DFT results

Calculations on a Si antisite on the Ga site in SrGa₂Si₂O₈ in P2₁/c (4e (0.07, 0.69, 0.05)) with r2SCAN with HSE06 band edges (remark: further charges may be stable) yield a PL FWHM (300 K, hole capture, initial charge 0) of 0.93 eV.
With DD-RSH-CAM, we obtain for Mo on Ti's site in anatase TiO2 in I41/amd (remark: further charges may be stable) a PL FWHM (300 K, hole capture, initial charge +1) of 0.73 eV.
Calculations on Dy incorporated on the Ca sublattice in Ca₂V₂O₇ (calcium pyrovanadate) in C2/m with r2SCAN with HSE06 band edges (remark: further charges may be stable) yield a PL FWHM (300 K, hole capture, initial charge 0) of 0.68 eV.
Calculations on S incorporated on the F sublattice in ZrSnF₆ in P2/c (4g site at (0.24, 0.31, 0.42)) with r2SCAN+rVV10 with HSE06 band edges (remark: further charges may be stable) yield a photoluminescence linewidth at 300 K for recombination of a conduction-band electron with the defect in charge state 0 of 0.69 eV.
With r2SCAN with HSE06 band edges, we obtain for Zn incorporated on the In sublattice in Mg₂InPN₄ in Pmn2₁ (remark: further charges may be stable) a photoluminescence linewidth at 300 K for recombination of a conduction-band electron with the defect in charge state 0 of 0.50 eV.
Calculations on the H interstitial in CaTa₂O(P₄O₁₃)(P₂O₇) in C2/m with r2SCAN with HSE06 band edges (remark: further charges may be stable) yield a PL FWHM (300 K, hole capture, initial charge 0) of 0.78 eV.
Calculations on N incorporated on the O sublattice in Y₂Mo₄O₁₅ in P2₁/c (4e (0.26, 0.64, 0.38)) with r2SCAN with HSE06 band edges (remark: further charges may be stable) yield a PL FWHM (300 K, hole capture, initial charge -1) of 0.62 eV.
With r2SCAN with HSE06 band edges, we obtain for C incorporated on the Sb sublattice in SrMgSbF in P4/nmm a PL FWHM (300 K, hole capture, initial charge -1) of 0.38 eV.